Computed values

According to r²SCAN+rVV10, Sn3TeSe3 (P21/m) has an energy above hull of 78 meV/atom, a cohesive energy of 3.33 eV/atom, a states at Fermi level of 0.31 per eV per atom, an unenhanced Sommerfeld coefficient of 5.11 mJ/(mol K²), a density of 5.80 g/cm³ and a formation energy with spin-orbit coupling of -0.325 eV/atom.
At the DFT-r2SCAN level, tetragonal Co2 Fe1 Ga2 Ir2 Ti1 (P-4m2) shows an energy above hull of 25 meV/atom, a cohesive energy of 5.38 eV/atom, a states at Fermi level of 0.18 per eV per atom, an unenhanced Sommerfeld coefficient of 3.44 mJ/(mol K²), a density of 11.75 g/cm³ and a formation energy with spin-orbit coupling of -0.529 eV/atom.
At the DFT-r2SCAN level, LaPdAuSi2 (I-4m2) shows an energy above hull of 0.0 meV/atom, a cohesive energy of 4.99 eV/atom, a states at Fermi level of 0.36 per eV per atom, an unenhanced Sommerfeld coefficient of 4.20 mJ/(mol K²), a density of 8.76 g/cm³ and a formation energy with spin-orbit coupling of -0.849 eV/atom.
At the DFT-r2SCAN level, cubic Ag1 Cu4 In1 (F-43m) shows an energy above hull of 35 meV/atom, a cohesive energy of 3.47 eV/atom, a states at Fermi level of 0.34 per eV per atom, an unenhanced Sommerfeld coefficient of 4.74 mJ/(mol K²) and a density of 9.38 g/cm³.
At the DFT-r2SCAN level, orthorhombic B4 Ir2 Rh3 Y2 (Fmmm) shows an energy above hull of 2 meV/atom, a cohesive energy of 6.61 eV/atom, a states at Fermi level of 0.35 per eV per atom, an unenhanced Sommerfeld coefficient of 9.1 mJ/(mol K²), a density of 10.13 g/cm³ and a formation energy with spin-orbit coupling of -0.820 eV/atom.
At the DFT-r2SCAN level, cubic Ga6 Mn1 Y2 (Fm-3m) shows an energy above hull of 0.0 meV/atom, a cohesive energy of 3.75 eV/atom, a states at Fermi level of 0.25 per eV per atom, an unenhanced Sommerfeld coefficient of 5.22 mJ/(mol K²) and a density of 6.52 g/cm³.
According to DFT-r2SCAN, orthorhombic N1 Pd1 Ti3 (Imma) has an energy above hull of 0.0 meV/atom, a cohesive energy of 5.71 eV/atom, a states at Fermi level of 0.58 per eV per atom, an unenhanced Sommerfeld coefficient of 6.90 mJ/(mol K²) and a density of 6.41 g/cm³.
At the DFT-r2SCAN level, rhombohedral C4 K1 O12 Zn3 (R32) shows an energy above hull of 62 meV/atom, a cohesive energy of 5.01 eV/atom, a states at Fermi level of 0.28 per eV per atom, an unenhanced Sommerfeld coefficient of 13.2 mJ/(mol K²) and a density of 3.69 g/cm³.